Simulation summary

formula; space group; functional; result
Mn4AuGaN2; P-6m2; r2SCAN; "E_hull 73 meV atom⁻¹; cohesive energy 4.03 eV atom⁻¹; DOS at EF 0.43 per eV per atom; bare Sommerfeld coefficient 8.16 mJ/(mol K²); mass per unit volume 8.43 g/cm^3; formation energy E_f calculated with spin–orbit coupling (SOC) -0.440 eV atom⁻¹"
V2WIr3; P4/mmm; r2SCAN; "E_hull 41 meV atom⁻¹; cohesive energy 6.91 eV atom⁻¹; DOS at EF 0.85 per eV per atom; bare Sommerfeld coefficient 12.00 mJ/(mol K²); mass per unit volume 16.96 g/cm^3; formation energy E_f calculated with spin–orbit coupling (SOC) -0.458 eV atom⁻¹"
V5Mo2Cr2; P-1; r2SCAN; "E_hull 75 meV atom⁻¹; cohesive energy 4.62 eV atom⁻¹; DOS at EF 1.05 per eV per atom; bare Sommerfeld coefficient 22.23 mJ/(mol K²); mass per unit volume 7.53 g/cm^3"
NpB2C; R-3m; r2SCAN; "E_hull 0.0 meV atom⁻¹; cohesive energy 6.60 eV atom⁻¹; DOS at EF 0.33 per eV per atom; bare Sommerfeld coefficient 3.08 mJ/(mol K²); mass per unit volume 9.88 g/cm^3; formation energy E_f calculated with spin–orbit coupling (SOC) -0.500 eV atom⁻¹"
SrMgPt2Ga; I-4m2; r2SCAN; "E_hull 20 meV atom⁻¹; cohesive energy 4.44 eV atom⁻¹; DOS at EF 0.40 per eV per atom; bare Sommerfeld coefficient 4.75 mJ/(mol K²); mass per unit volume 9.24 g/cm^3; formation energy E_f calculated with spin–orbit coupling (SOC) -0.864 eV atom⁻¹"
Ti3GaAl2; Cmmm; r2SCAN; "E_hull 9 meV atom⁻¹; cohesive energy 4.48 eV atom⁻¹; DOS at EF 0.73 per eV per atom; bare Sommerfeld coefficient 10.38 mJ/(mol K²); mass per unit volume 4.67 g/cm^3"
CuZnP; C2; r2SCAN; "E_hull 70 meV atom⁻¹; cohesive energy 3.06 eV atom⁻¹; DOS at EF 0.015 per eV per atom; bare Sommerfeld coefficient 0.12 mJ/(mol K²); mass per unit volume 5.70 g/cm^3"
FeCo2Ir; Fm-3m; r2SCAN; "E_hull 54 meV atom⁻¹; cohesive energy 5.37 eV atom⁻¹; DOS at EF 0.82 per eV per atom; bare Sommerfeld coefficient 7.76 mJ/(mol K²); mass per unit volume 12.27 g/cm^3; formation energy E_f calculated with spin–orbit coupling (SOC) -0.065 eV atom⁻¹"
TlAgSbTe3; P2_1/m; r2SCAN+rVV10; "E_hull 44 meV atom⁻¹; cohesive energy 2.78 eV atom⁻¹; DOS at EF 0.41 per eV per atom; bare Sommerfeld coefficient 5.82 mJ/(mol K²); mass per unit volume 7.25 g/cm^3; formation energy E_f calculated with spin–orbit coupling (SOC) -0.122 eV atom⁻¹"
Sr3InAlSn2; Imm2; r2SCAN; "E_hull 14 meV atom⁻¹; cohesive energy 3.21 eV atom⁻¹; DOS at EF 0.28 per eV per atom; bare Sommerfeld coefficient 4.55 mJ/(mol K²); mass per unit volume 4.62 g/cm^3; formation energy E_f calculated with spin–orbit coupling (SOC) -0.657 eV atom⁻¹"
CaNi4Ir; Cmmm; r2SCAN; "E_hull 76 meV atom⁻¹; cohesive energy 4.77 eV atom⁻¹; DOS at EF 0.97 per eV per atom; bare Sommerfeld coefficient 13.68 mJ/(mol K²); mass per unit volume 9.14 g/cm^3; formation energy E_f calculated with spin–orbit coupling (SOC) -0.135 eV atom⁻¹"
La4NiCu3; Pm; r2SCAN; "E_hull 8 meV atom⁻¹; cohesive energy 4.19 eV atom⁻¹; DOS at EF 0.96 per eV per atom; bare Sommerfeld coefficient 18.16 mJ/(mol K²); mass per unit volume 6.92 g/cm^3"
Ta2MoPd; P4/mmm; r2SCAN; "E_hull 84 meV atom⁻¹; cohesive energy 6.61 eV atom⁻¹; DOS at EF 0.80 per eV per atom; bare Sommerfeld coefficient 7.52 mJ/(mol K²); mass per unit volume 14.12 g/cm^3; formation energy E_f calculated with spin–orbit coupling (SOC) -0.207 eV atom⁻¹"
Ca2LaInO; P4/mmm; r2SCAN; "E_hull 23 meV atom⁻¹; cohesive energy 4.27 eV atom⁻¹; DOS at EF 0.14 per eV per atom; bare Sommerfeld coefficient 1.65 mJ/(mol K²); mass per unit volume 4.79 g/cm^3"
WRhPd; Cmcm; r2SCAN; "E_hull 15 meV atom⁻¹; cohesive energy 5.99 eV atom⁻¹; DOS at EF 0.59 per eV per atom; bare Sommerfeld coefficient 4.20 mJ/(mol K²); mass per unit volume 14.96 g/cm^3; formation energy E_f calculated with spin–orbit coupling (SOC) -0.144 eV atom⁻¹"
VMoB3; Cmcm; r2SCAN; "E_hull 94 meV atom⁻¹; cohesive energy 6.36 eV atom⁻¹; DOS at EF 0.34 per eV per atom; bare Sommerfeld coefficient 4.00 mJ/(mol K²); mass per unit volume 6.77 g/cm^3"
GaSi64; P-43m; r2SCAN; "E_hull 48 meV atom⁻¹; cohesive energy 4.59 eV atom⁻¹; DOS at EF 0.11 per eV per atom; bare Sommerfeld coefficient 16.9 mJ/(mol K²); mass per unit volume 2.38 g/cm^3"
Ta2VSe2S4; R3m; r2SCAN+rVV10; "E_hull 30 meV atom⁻¹; cohesive energy 5.46 eV atom⁻¹; DOS at EF 0.36 per eV per atom; bare Sommerfeld coefficient 7.74 mJ/(mol K²); mass per unit volume 6.47 g/cm^3; formation energy E_f calculated with spin–orbit coupling (SOC) -1.087 eV atom⁻¹"
TiIrAu; Cmcm; r2SCAN; "E_hull 77 meV atom⁻¹; cohesive energy 5.67 eV atom⁻¹; DOS at EF 0.37 per eV per atom; bare Sommerfeld coefficient 2.64 mJ/(mol K²); mass per unit volume 15.31 g/cm^3; formation energy E_f calculated with spin–orbit coupling (SOC) -0.603 eV atom⁻¹"
Mg2Cu3In; P63/mmc; r2SCAN; "E_hull 0.0 meV atom⁻¹; cohesive energy 3.05 eV atom⁻¹; DOS at EF 0.26 per eV per atom; bare Sommerfeld coefficient 3.66 mJ/(mol K²); mass per unit volume 6.13 g/cm^3"
Ba2In6Sn3; P-62m; r2SCAN; "E_hull 114 meV atom⁻¹; cohesive energy 2.90 eV atom⁻¹; DOS at EF 0.47 per eV per atom; bare Sommerfeld coefficient 12.1 mJ/(mol K²); mass per unit volume 6.30 g/cm^3; formation energy E_f calculated with spin–orbit coupling (SOC) -0.333 eV atom⁻¹"
BiMn4Se8; R-3m; r2SCAN+rVV10; "E_hull 66 meV atom⁻¹; cohesive energy 3.55 eV atom⁻¹; DOS at EF 0.30 per eV per atom; bare Sommerfeld coefficient 9.2 mJ/(mol K²); mass per unit volume 5.61 g/cm^3; formation energy E_f calculated with spin–orbit coupling (SOC) -0.611 eV atom⁻¹"
TiPdCuSn; F-43m; r2SCAN; "E_hull 116 meV atom⁻¹; cohesive energy 4.35 eV atom⁻¹; DOS at EF 0.48 per eV per atom; bare Sommerfeld coefficient 4.56 mJ/(mol K²); mass per unit volume 8.81 g/cm^3; formation energy E_f calculated with spin–orbit coupling (SOC) -0.358 eV atom⁻¹"
MnCoAs2; Pmc2_1; r2SCAN; "E_hull 83 meV atom⁻¹; cohesive energy 3.68 eV atom⁻¹; DOS at EF 0.52 per eV per atom; bare Sommerfeld coefficient 4.84 mJ/(mol K²); mass per unit volume 7.44 g/cm^3"